Simulation summary

Crystal & Symmetry & Method & Formation energy [eV/atom] \\
\hline
Sr5LaMg2Ag4 & I4/mmm & r²SCAN & -0.17 \\
Zn2SSe & Cm & MACE-MPA-0 (machine-learned potential) & -0.76 \\